Calculated properties

Formula, Symmetry, Method, Reflectance at a wavelength of 450 nm [%], Reflectance at a wavelength of 550 nm [%], Reflectance at a wavelength of 633 nm [%], Reflectance at a wavelength of 650 nm [%]
CaMg₉Rh₂, No. 141, r2SCAN, 68, 68, 69, 69
Cr₃Ni, No. 223, r2SCAN, 57, 57, 55, 55
HfCoNiCu, No. 47, r2SCAN, 58, 63, 63, 62
CuIn2Ga8, P4/mmm, r2SCAN, 85, 84, 86, 86
Ni₉SiSb₂, No. 123, r2SCAN, 50, 61, 67, 68
Y6Si2AsTe3, C2/m, r2SCAN+rVV10, 33, 34, 36, 37
skutterudite PrOs₄As₁₂, -, r2SCAN, 46, 44, 44, 44
ordered Hf₀.₅Ti₀.₅Pd₇, No. 123, r2SCAN, 58, 62, 62, 63
La₃RhIn₃Si₂, No. 189, r2SCAN, 51, 49, 53, 53
InSn₂Bi, No. 225, r2SCAN+rVV10, 86, 79, 78, 78
Sc₂AsTe, No. 160, r2SCAN, 38, 38, 39, 39
NiAu₃, No. 123, r2SCAN, 57, 63, 67, 68
Ca₃Au₈Bi, No. 160, r2SCAN, 55, 56, 63, 63
Y₂Co₂Al, No. 71, r2SCAN, 51, 51, 55, 55
Cs₃AuPo, No. 176, r2SCAN+rVV10, 18, 15, 12, 11
LaSc2Pt4Al, R-3m, r2SCAN, 41, 65, 68, 67
YZrPd6, P4/mmm, r2SCAN, 62, 61, 57, 56
gallium (Ga), No. 12, r2SCAN, 87, 86, 83, 83
Y₃Co₂Si₇, No. 38, r2SCAN, 52, 55, 51, 51
HfTa₃Co₂, No. 42, r2SCAN, 56, 58, 61, 61
alpha-PdBi₂, No. 12, r2SCAN, 65, 65, 65, 65
Rh3Sn, I4/mmm, r2SCAN, 63, 66, 66, 66
Ta3CoB7, Cmcm, r2SCAN, 55, 60, 60, 61
Ba₂Zn₄In₃Sn, No. 115, r2SCAN, 56, 54, 56, 56
TiGa₆, No. 194, r2SCAN, 61, 63, 61, 61
Y₆Bi₂Sb₃Te, No. 12, r2SCAN+rVV10, 39, 39, 38, 38
Cu6ZnSi, P-6m2, r2SCAN, 49, 61, 76, 78
SrYNi₂P₂, No. 194, r2SCAN, 27, 51, 51, 49
Ru₂GaSn, No. 123, r2SCAN, 44, 47, 41, 40
niobium ditelluride (NbTe₂), No. 42, r2SCAN+rVV10, 36, 40, 36, 35
Y₃ScAl₈, No. 156, r2SCAN, 56, 56, 57, 56
La₂Ni₅Si₃, No. 72, r2SCAN, 44, 50, 56, 56